Simulation summary

formula & space group & case & functional & result \\
\hline
La2AgCuSi2 & P-6m2 & Pb substituting for Ag, 1 in 4 & PET-OMat-S (machine-learned potential) & substitution energy E_sub 0.29 eV \\
ZnTi(BO3)2 & R-3 & - & r²SCAN+rVV10 & net spin moment 0.00 μ_B/atom \\
Ta₅GeB₂ & I4/mcm, tetragonal & - & PBE, from the Fermi surface & average plasma frequency ω_p 3.38 eV \\
CaMg₂Pt & Pnma, orthorhombic & wavelength: 350, thickness: 10 & PBEsol, from the optical spectrum & free-carrier plasma energy 3.78 eV \\